First-principles data

Compound	Method	Remark	Ideal work of separation (W_sep) [J/m²]
D8m V5Si3 (110) deposited on cubic Mg2Sn (110)	r²SCAN+rVV10	this method failed a lab check: work of separation	2.26